Calculated properties

- ordered Hg0.5Cd0.5Te (space group Pmn21, orthorhombic): r2SCAN+rVV10 and r2SCAN (remark: signs depend on the cell's orientation) piezoelectric stress coefficient e15 -0.07 C m⁻², piezoelectric stress coefficient e24 -0.06 C m⁻², piezoelectric stress coefficient e31 -0.12 C m⁻², piezoelectric stress coefficient e32 -0.11 C m⁻², piezoelectric stress coefficient e33 0.09 C m⁻²
- HgZn2Se3 (space group Cc): r2SCAN+rVV10 and r2SCAN (remark: signs depend on the cell's orientation) piezoelectric stress coefficient e31 -0.09 C m⁻², piezoelectric stress coefficient e32 -0.06 C m⁻², piezoelectric stress coefficient e33 0.25 C m⁻², piezoelectric stress coefficient e35 0.01 C m⁻²
- Sr6Sc2Al4O15 (space group C2, monoclinic): r²SCAN (remark: signs depend on the cell's orientation) piezoelectric stress coefficient e34 0.10 C m⁻², piezoelectric stress coefficient e36 0.11 C m⁻²
- Ba6Mn5O15 (space group R32, rhombohedral): r2SCAN+U and HSE06 (remark: signs depend on the cell's orientation) piezoelectric stress coefficient e11 0.25 C m⁻², piezoelectric stress coefficient e14 0.02 C m⁻²
- Co3MnTe4 (space group P-43m, cubic): r2SCAN+U and PBEsol+U (remark: signs depend on the cell's orientation) piezoelectric stress coefficient e14 -0.27 C m⁻²
- Ag2CdGeS4 (space group Pna21, orthorhombic): r²SCAN (remark: signs depend on the cell's orientation) piezoelectric stress coefficient e15 0.20 C m⁻², piezoelectric stress coefficient e24 0.20 C m⁻², piezoelectric stress coefficient e31 0.27 C m⁻², piezoelectric stress coefficient e32 0.23 C m⁻², piezoelectric stress coefficient e33 -0.41 C m⁻²
- ordered CdSnAs0.5P1.5 (space group C2, monoclinic): r2SCAN+rVV10 and r2SCAN (remark: signs depend on the cell's orientation) piezoelectric stress coefficient e14 0.01 C m⁻², piezoelectric stress coefficient e16 0.05 C m⁻², piezoelectric stress coefficient e21 0.07 C m⁻², piezoelectric stress coefficient e22 0.01 C m⁻², piezoelectric stress coefficient e23 -0.12 C m⁻², piezoelectric stress coefficient e25 -0.05 C m⁻²
- Zr3SiO8 (space group I-42m, tetragonal): r²SCAN (remark: signs depend on the cell's orientation) piezoelectric stress coefficient e14 2.79 C m⁻², piezoelectric stress coefficient e36 1.23 C m⁻²
- PtCrSbO6 (space group P42nm, tetragonal): r2SCAN+U and PBEsol+U (remark: signs depend on the cell's orientation) piezoelectric stress coefficient e15 -0.08 C m⁻², piezoelectric stress coefficient e31 -0.04 C m⁻², piezoelectric stress coefficient e33 0.09 C m⁻²
- AsTeSe2 (space group P1, triclinic): r2SCAN+rVV10 and r2SCAN (remark: signs depend on the cell's orientation) piezoelectric stress coefficient e21 0.02 C m⁻², piezoelectric stress coefficient e22 -0.03 C m⁻², piezoelectric stress coefficient e23 -0.03 C m⁻², piezoelectric stress coefficient e24 0.02 C m⁻², piezoelectric stress coefficient e25 -0.07 C m⁻², piezoelectric stress coefficient e26 -0.05 C m⁻²
- CoTiV4O12 (space group C2, monoclinic): r2SCAN+U and HSE06 (remark: signs depend on the cell's orientation) piezoelectric stress coefficient e14 -0.10 C m⁻², piezoelectric stress coefficient e16 -0.44 C m⁻², piezoelectric stress coefficient e21 -0.90 C m⁻², piezoelectric stress coefficient e22 -0.26 C m⁻², piezoelectric stress coefficient e23 0.22 C m⁻², piezoelectric stress coefficient e25 0.26 C m⁻²
- CZTS (space group P-42c, tetragonal): r²SCAN (remark: signs depend on the cell's orientation) piezoelectric stress coefficient e14 0.16 C m⁻², piezoelectric stress coefficient e36 0.20 C m⁻²
- Al2Te2Se (space group Imm2): r2SCAN+rVV10 and r2SCAN (remark: signs depend on the cell's orientation) piezoelectric stress coefficient e15 0.12 C m⁻², piezoelectric stress coefficient e24 0.24 C m⁻², piezoelectric stress coefficient e31 0.10 C m⁻², piezoelectric stress coefficient e32 0.08 C m⁻², piezoelectric stress coefficient e33 0.06 C m⁻²
- CaYO2(O2) (space group Cm, monoclinic): r2SCAN and HSE06 (remark: signs depend on the cell's orientation) piezoelectric stress coefficient e11 -0.01 C m⁻², piezoelectric stress coefficient e12 -0.02 C m⁻², piezoelectric stress coefficient e13 0.13 C m⁻², piezoelectric stress coefficient e15 0.21 C m⁻², piezoelectric stress coefficient e24 0.10 C m⁻², piezoelectric stress coefficient e26 0.03 C m⁻²